Computed values

* RhGe/GaP(001) Schottky junction: r²SCAN specific interfacial energy 0.92 J/m2
* wolframite InTaO4(0 1 0) slab, terminated by 2 O over In, from the bulk band edges: HSE surface ionization potential 7.98 eV
* In3SbTe2 (Immm), on the lattice of Sc3SbTe2: r²SCAN lowest zone-centre optic mode frequency (negative when imaginary) 49.88 cm^-1
* β-Hf2O(PO4)2: GW (G0W0@r²SCAN) computed electronic band gap 7.87 eV
* Cr3 Ge2 V3 (R32, rhombohedral), -0.8% (0001) biaxial strain: r²SCAN a-axis lattice constant 6.493 Å, c-axis length 8.082 Å, density 7.665 g/cm^3, mean nearest-neighbour distance 2.374 Å, minimum first-shell coordination distance d_min of Cr 2.308 Å, maximum first-shell Cr–neighbour separation r_max 2.855 Å
* ThCr2Si2-type YIr2Si2: PBEsol+SOC ħω_p,a 3.7 eV, plasma frequency ωp along c 5.3 eV
* TlV5S8 (Cm): r²SCAN shifted to the HSE06 gap computed absorption onset relative to the band gap 0.08 eV, E_onset (direct absorption, α = 10/μm) 1.56 eV, α_dir(589 nm) 27 per μm, photovoltaic efficiency limit of a 0.5 μm film from direct optical transitions 30.0 %
* BaBi (P-6m2): GGA-PBEsol lowest zone-centre optic mode frequency (negative when imaginary) 56.69 cm^-1
* K1 Li1 Na1 P1 S4 (I-4, tetragonal): r²SCAN conduction-band effective mass 0.84 m₀
* ordered Ba1.5Sr0.5Sn (Ibam, orthorhombic): HSE06+SOC carrier concentration n = p in the undoped material at 300 K 1.6e+16 per cm³, carrier concentration n = p in the undoped material at 600 K 1.4e+18 per cm³, carrier concentration n = p in the undoped material at 900 K 1.1e+19 per cm³
* F2 S2 Sr2 Zn1 (P-4m2, tetragonal): SevenNet-l3i5 (machine-learned potential) (remark: without LO-TO splitting) highest Γ-point phonon frequency 324 cm^-1
* Ag6 Al4 Y1 (P-6m2, hexagonal): r²SCAN electron occupation of the 4d subshell per yttrium atom 2.2, occupied Y 4d band centre relative to EF -1.77 eV, electron occupation of the 4d subshell per silver atom 9.7, occupied Ag 4d band centre relative to EF -5.60 eV, electron occupation of the 3p subshell per aluminum atom 2.5, occupied Al 3p band centre relative to EF -3.26 eV
* ordered In0.5Ga0.5VO4 (P2, monoclinic), superlattice period 1 + 1: HSE computed electronic band gap 3.04 eV
* K2ErBiTe4 (P2/m): r²SCAN+rVV10 shifted to the HSE06 gap refractive index at 589 nm for light polarized nearly perpendicular to the ab plane 3.00, refractive index for 589 nm light polarised at an angle of 4° to the a-axis 3.63, refractive index along the b axis at 589 nm 3.69
* Sc2ZrFe (Imm2): r²SCAN minimum Zr–Fe interatomic distance 2.53 Å, minimum Sc–Fe interatomic distance 2.64 Å
* paraelectric Sn2P2S6, at a temperature of 300 K: r²SCAN heat-carrier mean free path (median) 6.8 nm, median vg (heat carriers) 1.6 km s⁻¹, median relaxation time of heat-carrying phonons 3.4 ps
* Sr2Mn(CO3)F5 (P21/c): r²SCAN+U modulus of rigidity (G) 24 GPa, Young's modulus E 63 GPa
* MgBiSe2Br (C2/m): r²SCAN lowest zone-centre optic mode frequency (negative when imaginary) 35.52 cm^-1, direction-averaged lattice contribution to the thermal conductivity at 300 K 1.282 W/m-K, mean phonon thermal conductivity κph at 300 K, excluding phonon-isotope scattering 1.293 W/m-K
* La5 Sb1 Te5 (C2/m, monoclinic): r²SCAN+rVV10 B0 47 GPa
* Co1 I5 K2 (I4mm, tetragonal): r²SCAN+U+rVV10 total magnetic moment per atom 0.25 μB per atom
* Ba5 Bi5 Sb2 (C2/m, monoclinic): r²SCAN+rVV10 Ba 5d partial density of states at the Fermi level per eV per Ba atom 0.17, Bi 6s partial density of states at the Fermi level per eV per Bi atom 0.017, Bi 6p partial density of states at the Fermi level per eV per Bi atom 0.30, Sb 5s partial density of states at the Fermi level per eV per Sb atom 0.041, Sb 5p partial density of states at the Fermi level per eV per Sb atom 0.33
* Cl6 Cs1 Mo1 (R3m, rhombohedral): r²SCAN+U+rVV10 300 K effective density of valence-band states NV 7.3e+20 per cm³, energy offset ΔE to the next same-spin valence band 0.38 eV, magnitude of the VBM offset between spin channels 0.44 eV
* Ba2 N3 Ta1(0 1 0) slab (C2/c, monoclinic), terminated by 2 Ba over 2 N, 2 Ba and 2 N, from the bulk band edges: r²SCAN surface electron affinity (EA) -0.06 eV
* Br1 C1 Na1 O2 (C2/m, monoclinic): r²SCAN effective electron mass at 12° to the ab-plane normal 0.45 m₀, electron effective mass along a direction 12° from [100] 0.53 m₀, electron effective mass me* along the b direction 0.59 m₀
* Al1 Cr1 Hf4 N2 (P-6m2, hexagonal): r²SCAN (remark: doubtful) enthalpy of formation -0.90 eV per atom
* Im-3m Ta(110) on F-43m GaP(110): r²SCAN+rVV10 minimum distance across the interface d_min 2.44 Å, interfacial dipole energy 0.327 eV
* Ag1 Cu1 Ga1 In1 Te4 (I-4, tetragonal): QSGW with the vertex quasiparticle band gap from QSGW including vertex corrections 1.25 eV, lowest direct QP bandgap (QSGW incl. vertex correction) 1.25 eV
* In1 Rh5 S8 (F-43m, cubic): r²SCAN electric field gradient Vzz at In 1.56 ×10²¹ V/m², (Vxx − Vyy)/Vzz at the In site 0.47, magnitude of the In quadrupole coupling constant 29.1 MHz, In NQR frequency ν_NQR (highest line) 4.76 MHz
* amorphous Hf–Al–O–N (36.6 at.% Hf, 1.9 at.% Al, 31.9 at.% O and 29.5 at.% N): r²SCAN+rVV10 (remark: a learned potential made the glass) density 9.874 g/cm^3, elastic modulus 165.470 GPa, average cation CN 5.863, average bond length d_avg 2.124 Å, formation energy per atom (E_form) -2.707 eV per atom
* diopside-type CaMgGe2O6, point defect Eu_Ca, growth conditions giving the lowest defect formation energy: r²SCAN with HSE06 band edges ΔHf (EF = E_VBM + Eg/2) -0.57 eV
* La1 P6 Si2 (Cmc21, orthorhombic), point defect V_P, 4a (0, 0.08, 0.72): HSE (+/−) defect level above the top of the valence band 0.74 eV, (+/−) defect level below the bottom of the conduction band 0.72 eV, (−/2−) defect level above the top of the valence band 0.82 eV, (−/2−) defect level below the bottom of the conduction band 0.64 eV, (2−/3−) defect level above the top of the valence band 1.12 eV, (2−/3−) defect level below the bottom of the conduction band 0.34 eV
* Se3 Si1 Te4 Y8(0001) slab (R-3m, rhombohedral), terminated by 4 Y over SiSe3 and, on the other side, terminated by 4 Te over 4 Y: r²SCAN+rVV10 surface energy averaged over both terminations 1.34 J/m2, mean surface stress (fxx + fyy)/2 (tension positive) 0.4 N/m